Simulation summary

With r2SCAN + SOC, we obtain for electrons in keutschite (AgCu2AsS4) (remark: The undoped crystal's own electrons and holes change the coefficient by 10 μV/K or more up to 10¹⁸ per cm³ at 600 K and up to 10¹⁹ at 900 K, and the second set's often at heavier doping and lower temperature too. Those values hang on the gap, and on giving electrons and holes the same relaxation time. r2SCAN usually makes a gap too narrow. HSE06 gives these bands a gap of 1.21 eV) a thermoelectric power (TEP) at 900 K with doping of 1e+18 per cubic centimetre of -36 μV/K, a thermoelectric power (TEP) at 900 K with doping of 1e+19 per cubic centimetre of -174 μV/K, a thermoelectric power (TEP) at 900 K with doping of 1e+20 per cubic centimetre of -246 μV/K and a thermoelectric power (TEP) at 900 K with doping of 1e+21 per cubic centimetre of -114 μV/K.
With HSE06 + SOC, we obtain for holes in orthorhombic ordered Mg0.75Hg0.25S (Pmn21) a thermoelectric power (TEP) at 900 K with doping of 1e+18 per cubic centimetre of 787 μV/K, a thermoelectric power (TEP) at 900 K with doping of 1e+19 per cubic centimetre of 589 μV/K, a thermoelectric power (TEP) at 900 K with doping of 1e+20 per cubic centimetre of 391 μV/K and a thermoelectric power (TEP) at 900 K with doping of 1e+21 per cubic centimetre of 202 μV/K.